Simulation summary

## famatinite-type Cu3AsSe4
r²SCAN results
lattice constant a: 5.566 Å
lattice constant c: 11.05 Å
density: 5.638 g/cm³
mean distance to the nearest neighbour: 2.392 Å
mean distance from Cu to its 4 nearest neighbours: 2.388 Å
experiment: a = 5.57, c = 10.957 Å (tetragonal, sphalerite-like), density = 5.61 g/cm³